PrTlP2Se6 (P21/c); r2SCAN+rVV10; density-of-states mass of conduction electrons 3.0 m_0; CB effective density of states at 300 K 1.3e+20 cm^-3; energy of the next conduction band above the lowest one 0.00 eV; hole effective mass mp* 1.7 m_0; mdh* 2.2 m_0; effective DOS Nv (T = 300 K) 8.4e+19 cm^-3
La2ZnIn (Pmm2); HSE06; density of states N(E) averaged over approximately EF ± 0.2 eV 0.887 states/eV per atom; average vF 2.839 10⁵ m/s
zinc selenide (110)/SrGd2O4(001) stack; r2SCAN+rVV10; interfacial work of separation 0.681 J/m²; minimum distance across the interface d_min 1.92 Å; interfacial dipole 0.994 eV
MnFe2Sb2P6O24 (R-3); r2SCAN+U; single-crystal elastic constant C15 4.1 GPa
Bi2Co2NbSc(001) surface (Pmn21), top layer Co, then NbBi, from the bulk band edges; r2SCAN; surface electron affinity (EA) 3.06 eV
Co3KCs2Se6 (C2/m), +2.4% biaxial strain in the (100) plane; r2SCAN; lowest zone-center optical phonon frequency (negative if imaginary) 43.11 cm-1
Sc5Bi3N (P63/mcm); r2SCAN; modulus of elasticity in shear 38.0 GPa; elastic modulus (E) 96.7 GPa; Poisson ratio (ν) 0.27; density 7.49 g/cm^3; modulus of hydrostatic compression 70.6 GPa; Ranganathan–Ostoja-Starzewski anisotropy index 0.21
RuNiBaO6 (C2); r2SCAN+SOC; anisotropy constant K 0.23 MJ/m³; magnetic anisotropy energy (MAE) 0.18 meV per magnetic atom
α-PbO2-type ZnF2; r2SCAN; high-frequency dielectric constant ε∞ 2.44; ionic dielectric constant ε_ion 5.53; real part of the refractive index 1.56; birefringence 0.018; reflectivity below the band gap 0.048; clamped-ion polarisability 2.63 Å³ per formula unit [experimental value: ZnF2 (rutile, P42/mnm): refractive index 1.497 (single crystal)]
SnPo (Fm-3m); r2SCAN+rVV10; density 8.07 g/cm^3; formation energy with respect to competing phases -36 meV per atom; crystal binding energy relative to isolated atoms 3.10 eV per atom; N(EF) 0.01 per eV per atom
Bi6MgO20As4 (P-1); r2SCAN; single-crystal elastic constant C44 51.1 GPa; single-crystal elastic constant C55 36.6 GPa; single-crystal elastic constant C66 22.5 GPa; single-crystal elastic constant C14 3.1 GPa; single-crystal elastic constant C15 -16.9 GPa; single-crystal elastic constant C16 -6.7 GPa
VCsP2O7 (P21/c); r2SCAN+U; TC 7.1 K; magnetic transition temperature (MFA) 10 K; ΘCW 10 K; bandwidth of the spin-wave dispersion 5.3 meV; magnon stiffness constant D 12 meV Å²; exchange stiffness constant Aex 0.06 pJ/m
Zr3Ti3Ir2 (R32); MACE-MPA-0 (machine-learned potential); atomic volume 18.1 Å3/atom
Ga3AuTi12 (Pmmm); r2SCAN; modulus of elasticity in shear 75.9 GPa; elastic modulus (E) 189 GPa; Poisson ratio (ν) 0.24; density 6.26 g/cm^3; modulus of hydrostatic compression 122 GPa; Ranganathan–Ostoja-Starzewski anisotropy index 0.04
B (Pnnm), Pd on B's site; r2SCAN, against HSE06's band edges; donor ionization energy 0.54 eV; acceptor ionization energy 1.94 eV; depth of the defect's deepest level from the nearer band edge 0.54 eV
AlInAg2Y4 (R-3m); r2SCAN; principal component of the electric field gradient at the silver site 0.28 ×10²¹ V/m²; (Vxx − Vyy)/Vzz at the Ag site 0.00; principal component of the electric field gradient at the indium site 0.92 ×10²¹ V/m²; (Vxx − Vyy)/Vzz at the In site 0.00; modulus of the indium nuclear quadrupole coupling e²Qq/h 17.2 MHz; frequency of the uppermost In NQR line 2.87 MHz
InCo4Y (F-43m); r2SCAN; Y atomic magnetic moment μ(Y) -0.23 Bohr magnetons; Co atomic magnetic moment μ(Co) 1.86 Bohr magnetons
Al3Zr4C6(10-12) surface (P63/mmc), top layer Al, then Zr (out of 3 Zr), C (out of AlC2), Al, C (out of 4 C), AlC (out of AlC2), Zr (out of 3 Zr), C, a half-occupied layer of C, Zr, Al, 2 Zr (out of 3 Zr), C (out of AlC2), Al, 3 C (out of 4 C), AlC (out of AlC2), 2 Zr (out of 3 Zr) and C; r2SCAN; isotropic surface stress f (tensile positive) 2.3 N/m
RbLaO2(10-14)/SiGe(110) stack; r2SCAN+rVV10; interfacial work of separation 0.86 J/m²; minimum distance across the interface d_min 1.62 Å; interfacial dipole -2.40 eV
NpHBr6 (C2/m); r2SCAN+rVV10; magnetic moment 0.00 μB per atom
V4SiSe4S4 (F-43m); r2SCAN; 1D u_rms(V) at 0 K 0.044 Å; 1D u_rms(Si) at 0 K 0.046 Å; 1D u_rms(Se) at 0 K 0.040 Å; 1D u_rms(S) at 0 K 0.050 Å
TaTi2B6 (P6/mmm), P-on-B substitution (PB), 1 in 18; BEEF-vdW; density of states N(E) averaged over approximately EF ± 0.4 eV 0.287 states/eV per atom
Ge2Si5C(010) surface (Cm), 5.5 Å film; r2SCAN+D3(BJ)+SOC (remark: doubtful: the cells may differ in a second way, such as a distortion that only some of them made, so their differences needn't come from the stated change); surface electron affinity (EA) 4.76 eV
Al2GaLa (Cmcm); r2SCAN; lanthanum 5d occupation number per atom 2.4; centre of gravity of the occupied La 5d states with respect to the Fermi energy -1.90 eV; lanthanum 4f occupation number per atom 0.1; centre of gravity of the occupied La 4f states with respect to the Fermi energy -1.29 eV; gallium 4s occupation number per atom 1.1; centre of gravity of the occupied Ga 4s states with respect to the Fermi energy -6.00 eV
AgXeF9 (I4/m); r2SCAN+rVV10; ΔHf -0.94 eV per atom
CuAgSb (F-43m), -4.5% biaxial strain in the (001) plane; r2SCAN; density of states N(E) averaged over approximately EF ± 0.2 eV 0.336 states/eV per atom; average vF 9.445 10⁵ m/s; mean in-plane stress σ∥ (positive = tensile) -4.375 GPa
Sn2Fe10NiBa2O22 (P-3m1); r2SCAN+U; largest phonon frequency in the Brillouin zone 743 cm-1; ⟨ωph⟩ 349 cm-1; ΘD from the first moment of the phonon DOS 670 K; largest frequency gap in the phonon band structure 21 cm-1; zero-point energy (ZPE) 64.9 meV per atom; mass-specific isochoric heat capacity at 298 K 0.483 J/(g K)
Cd3Be2SSe4 (Imm2); PBEsol; density 5.197 g/cm^3; average nearest-neighbor distance 2.335 Å; a 3.942 Å; b lattice parameter 20.28 Å; unit-cell parameter c 5.621 Å; average distance from the Be site to its 4 nearest neighbors 2.276 Å
IrAsS4 (C2/m); HSE06; theoretical direct gap Eg^dir 1.59 eV; theoretical Eg (with SOC) 0.91 eV; theoretical smallest direct gap including spin–orbit coupling (SOC) 1.56 eV
UEr3Cs3S8 (R-3m); r2SCAN+rVV10 (remark: 4f levels left out); energy above the hull (EAH) 0.0 meV per atom; density 5.18 g/cm^3; net moment of the non-4f electrons 0.00 μB per formula unit
Zr15LaO32 (P1); PBE0 (remark: the magnetic order is undecided); magnetic moment 0.02 μB per atom
NdBi2O4Cl (P4/mmm); r2SCAN; oxygen 2p occupation number per atom 4.9; occupied O 2p band center relative to the valence band maximum -2.00 eV; chlorine 3p occupation number per atom 5.6; occupied Cl 3p band center relative to the valence band maximum -1.73 eV